With r²SCAN, we obtain for rhombohedral Cu2SnSb (space group R-3m) (remark: doubtful: it relaxed to a cell whose proportions differ from the given one's by over 8%) a cell volume (hexagonal axes, 12 atoms) of 234.8 Å³. Calculations on monoclinic Co2PtNb4Se12 (space group C2/m) with r2SCAN+rVV10 yield a unit cell volume of 810.2 Å³ and a number of atoms in the cell of 38. Calculations on rhombohedral ordered HgS0.75Te0.25 (space group R3m) with HISS+SOC yield a volume of the conventional unit cell (hexagonal axes) of 654.7 Å³, a number of atoms in the cell of 24 and a volume per atom of 27.28 Å³. With LDA, we obtain for cubic PtAg3 (space group Pm-3m) a unit-cell volume of 62.33 Å³ and a number of atoms in the cell of 4. Calculations on monoclinic CrVO(PO4) (space group C2/c) with r²SCAN yield a conventional cell volume of 349.8 Å³ and a number of formula units Z of 4. Calculations on rhombohedral Mg2STe (space group R3m) with r²SCAN yield a unit cell volume (hexagonal axes) of 333.1 Å³ and a number of formula units Z of 3. Calculations on PrAcAl2O6 (space group Fm-3m) with r²SCAN yield a unit-cell volume (Z = 4) of 444.4 Å³. With r²SCAN, we obtain for rhombohedral Hg7S6Se (space group R3m) a unit cell volume (hexagonal axes) of 1114 Å³ and a number of formula units Z of 3. With r2SCAN+U, we obtain for triclinic TiNb2O4 (space group P-1) a conventional cell volume of 670.9 Å³ and a number of formula units Z of 8. With PBE+U, we obtain for monoclinic CaCrSnO5 (space group C2/c) a conventional cell volume of 433.9 Å³ and a number of atoms in the cell of 32. With r²SCAN, we obtain for Nd2Ir2O7 (space group Cmc21) a volume of the unit cell (Z = 4) of 562.8 Å³ and a volume per atom of 12.79 Å³. Calculations on rock-salt NaH with PBEsol yield a conventional cell volume of 110.0 Å³ and a number of atoms in the cell of 8. With PBE, we obtain for orthorhombic MgGeN2 (space group Pna21) a volume of the unit cell (16 atoms) of 193.6 Å³ and a volume per atom of 12.10 Å³. Calculations on tetragonal Mg12In3Bi (space group P4/mmm) with r²SCAN yield a unit-cell volume (16 atoms) of 362.1 Å³. Calculations on orthorhombic ScSeCl (space group Pmmn) with rVV10 yield a volume of the conventional unit cell of 150.3 Å³, a number of formula units Z of 2 and a volume per atom of 25.04 Å³. With PET-MAD-S 1.6 (machine-learned potential), we obtain for YTiSb (space group P4/nmm) a conventional cell volume of 141.1 Å³, a number of formula units Z of 2 and a volume per atom of 23.51 Å³.